DFT results

Within PBEsol, Cu5 U1 (F-43m, no. 216) is found to have a unit cell volume (24 atoms) of 329.9 Å³.

Within r2SCAN, As3 La4 P1 (Cmmm, no. 65) is found to have a unit cell volume of 468.3 Å³, a number of formula units Z of 2 and a volume per atom of 29.27 Å³.

Cu2 Mo1 Ni5 (I4/mmm, no. 139) was studied in r2SCAN, where its unit cell volume equals 180.2 Å³ and its number of formula units Z equals 2.

Within r2SCAN, Ga9 In3 N2 (P-3m1, no. 164) is found to have a unit cell volume of 254.2 Å³ and a number of formula units Z of 1.